Simulation summary

compound, symmetry, theory, result
tetragonal Hf4CO3, P4/mmm, DFT (PBEsol), volume of the unit cell 93.72 Å³; number of atoms in the cell 8
tetragonal Ag2BaBSe4, I-42m, DFT (PBEsol), unit cell volume (Z = 2) 360.5 Å³
monoclinic NiOsY2Si4, Pm, DFT (r2SCAN), cell volume (8 atoms) 136.6 Å³; volume per atom 17.07 Å³
cubic NbAlO4, F-43m, PET-OMAD-S+D3(BJ) (machine-learned potential), volume of the unit cell (24 atoms) 565.7 Å³
monoclinic Al4PN3, Cm, optB88-vdW, cell volume V 208.6 Å³; number of atoms in the cell 16
monoclinic TiMn2S4, C2/m, DFT (PBEsol), unit cell volume (14 atoms) 212.3 Å³
Sr2HfPt4Ga3, P-4m2, DFT (r2SCAN), cell volume 204.1 Å³; number of formula units Z 1; volume per atom 20.41 Å³
monoclinic Zr2GeSi3, C2, DFT (PBEsol), cell volume 198.5 Å³; number of formula units Z 2
tetragonal Sc2Cu2Sr3O5S2, I4/mmm, rVV10, unit cell volume 441.0 Å³; number of formula units Z 2
cubic DyH2, Fm-3m, DFT (r2SCAN), cell volume (Z = 4) 139.1 Å³
Sc3Hf2TaCo6, Cmmm, r2SCAN+rVV10, unit-cell volume (Z = 2) 368.4 Å³
Zn4BeS5, I-4, hybrid DFT (HSE06), cell volume V 373.4 Å³; number of atoms in the cell 20
cubic CuIr, Pm-3m, DFT (LDA), cell volume (Z = 1) 24.97 Å³
thortveitite-type Mg2As2O7, -, DFT (r2SCAN), cell volume (22 atoms) 259.6 Å³; volume per atom 11.80 Å³
trigonal Nb4Zr2C3, P-3m1, DFT (r2SCAN), unit-cell volume 136.7 Å³; number of atoms in the cell 9
trigonal Mo2CrTiC2N2, P-3m1, DFT (PBEsol), conventional cell volume (16 atoms) 151.4 Å³